{"formula": "Cd3BeS4", "sg": "I-42m", "xc": "PBEsol, with the gap widened to HSE06's", "electronic permittivity with the gap widened to HSE06's": 5.3, "static permittivity with the gap widened to HSE06's": 8.9}
{"formula": "WS2", "sg": "R3m", "xc": "PBEsol, with the gap widened to HSE06's", "electronic permittivity with the gap widened to HSE06's": 11.0, "static permittivity with the gap widened to HSE06's": 11.0}
{"formula": "Sr2SnSe2S2", "sg": "Ama2", "xc": "PBEsol, with the gap widened to HSE06's", "electronic permittivity with the gap widened to HSE06's": 5.2, "static permittivity with the gap widened to HSE06's": 12.1}
{"formula": "Cu2ZnSiSe4", "sg": "I-42m", "case": "carriers: electrons", "xc": "PBEsol, with the gap widened to HSE06's", "electronic permittivity with the gap widened to HSE06's": 8.0, "static permittivity with the gap widened to HSE06's": 10.3}